{"formula": "rhombohedral Ir1 Ni2 O6 Tl1", "sg": "R3, no. 146", "xc": "r²SCAN+U", "electrons per atom (filled shells, Tl 6s)": 0.9, "band centre from the Fermi level (filled shells, Tl 6s) [eV]": -5.99, "electrons per atom (filled shells, Tl 6p)": 0.7, "band centre from the Fermi level (filled shells, Tl 6p) [eV]": -5.02, "electrons per atom (filled shells, Ni 3d)": 8.2, "band centre from the Fermi level (filled shells, Ni 3d) [eV]": -3.60}